First-principles data

r2SCAN+U run on Na₃FeIn₂O₆ in No. 12 finished: net magnetization = 0.0 μB/atom
PBEsol run on SrZnGe₂O₆ in No. 148 (remark: doubtful) finished: hole effective mass (harmonic mean over directions) = 2.117 m_0
r2SCAN run on Sc₂AgAu in No. 225 finished: modulus of elasticity in shear = 39.1 GPa, Young's modulus = 104 GPa, Poisson's ratio = 0.33, crystallographic density Dx = 8.38 g/cm³, bulk modulus (K) = 104 GPa, universal anisotropy index A^U = 0.72
r2SCAN+rVV10 run on AgCu₂AsTe₄ in No. 121 finished: modulus of elasticity in shear = 19 GPa, Young's modulus = 51 GPa